Simulation summary

ScIr$_3$B$_2$ in P6/mmm, hexagonal by r²SCAN -> energy above hull 57 meV/atom, cohesive energy 6.98 eV/atom, states at Fermi level 0.15 per eV per atom, unenhanced Sommerfeld coefficient 2.10 mJ/(mol K²), density 13.85 g/cm³, formation energy with spin-orbit coupling -0.667 eV/atom